| compound | symmetry | functional | remark | result |
|---|---|---|---|---|
| gadolinium calcium oxyborate (Ca4GdO(BO3)3) | Cm | HSE06 | - | unit cell volume (Z = 2) 452.5 Å³; volume per atom 12.57 Å³ |
| CrCoSeTe | P3m1 | MACE-MPA-0 (machine-learned potential) | - | cell volume 73.06 Å³; number of formula units Z 1 |
| Nb3Mo5 | Imm2 | r²SCAN | - | unit cell volume 262.7 Å³; number of atoms in the cell 16 |
| rock-salt rubidium fluoride | Fm-3m | LDA | - | cell volume 163.4 Å³; number of atoms in the cell 8 |
| CaAuIn2 | Cmcm | r²SCAN | - | cell volume (16 atoms) 378.2 Å³ |
| SrFeOsO6 | P312 | r2SCAN+U | - | conventional cell volume 123.8 Å³; number of atoms in the cell 9 |
| Hg2Mg4SeTe5 | P3m1 | PBEsol | - | volume of the unit cell 392.5 Å³; number of formula units Z 1 |
| LaMn3 | Pm | r²SCAN | - | unit-cell volume (8 atoms) 169.4 Å³; volume per atom 21.18 Å³ |
| Nb(BF4)F4 | Imm2 | r²SCAN | - | cell volume 278.2 Å³; number of atoms in the cell 20 |
| V4GaB | P4/mcc | PET-OMAD-S (machine-learned potential) | - | unit cell volume (Z = 2) 143.3 Å³; volume per atom 11.94 Å³ |
| MgScVS4 | Imma | r²SCAN | - | cell volume V 572.3 Å³; number of atoms in the cell 28; volume per atom 20.44 Å³ |
| ZB indium(III) phosphide | - | r²SCAN | - | cell volume V (8 atoms) 206.2 Å³; volume per atom 25.78 Å³ |
| ordered Cd0.5Zn0.5Te | R3m | LDA | - | unit-cell volume (hexagonal axes) 360.4 Å³; number of atoms in the cell 12 |
| Nb4MoAl | P4/mmm | OFR2 | - | cell volume V 101.2 Å³; number of formula units Z 1 |
| Cs2Au2I3Br3 | Fmm2 | PBEsol | - | unit cell volume 1448 Å³; number of formula units Z 4 |
| CaTl2Bi2 | I4/mmm | HISS | - | conventional cell volume (Z = 2) 335.1 Å³ |
| Ni5Al4As2 | P-3m1 | r²SCAN | - | unit cell volume (11 atoms) 155.5 Å³; volume per atom 14.14 Å³ |
| CsLaP4O12 | P2_1 | PBE | - | volume of the unit cell 611.3 Å³; number of formula units Z 2; volume per atom 16.98 Å³ |
| MgZnAl4O8 | F-43m | PW91 | - | unit cell volume (56 atoms) 551.5 Å³ |
| HgSb2 | P-3m1 | r2SCAN+rVV10 | - | unit cell volume 85.65 Å³; number of atoms in the cell 3 |
| YCrN2 | R-3m | r²SCAN | - | unit cell volume (hexagonal axes) 137.5 Å³; number of atoms in the cell 12 |
| Au4Pb | I4/m | HISS+SOC | doubtful: it relaxed to a cell whose proportions differ from the given one's by over 8% | conventional cell volume (Z = 2) 195.9 Å³; volume per atom 19.59 Å³ |
| HgAl2 | Fm-3m | SOGGA | - | cell volume (12 atoms) 239.9 Å³ |
| cesium tin triiodide (CsSnI3) | Pnma | LDA | it relaxed far from the starting structure | volume of the conventional unit cell 847.8 Å³; number of atoms in the cell 20 |
| TiNb2WCo2 | I4mm | r²SCAN | - | unit cell volume 353.3 Å³; number of formula units Z 4 |
| CoMo17N36 | R3m | r²SCAN | - | cell volume (hexagonal axes, Z = 3) 1526 Å³ |
| In2Ge2ScGaS6 | C2 | PBEsol | - | volume of the unit cell 495.8 Å³; number of formula units Z 2; volume per atom 20.66 Å³ |
| Fr2EuF4 | I4/mmm | r²SCAN | - | unit cell volume 348.9 Å³; number of atoms in the cell 14 |
| CaMoO4 | I41/amd | r2SCAN+rVV10 | - | cell volume 352.5 Å³; number of atoms in the cell 24 |
| Ca3NbN3 | Cmcm | PET-OMat-S (machine-learned potential) | - | cell volume (Z = 4) 484.7 Å³ |
| Hf6CuSn2 | P-62m | r²SCAN | - | cell volume V (9 atoms) 188.1 Å³ |
| NaTe | R3m | PET-MAD-S 1.6 (machine-learned potential) | - | conventional cell volume (hexagonal axes, 12 atoms) 386.7 Å³ |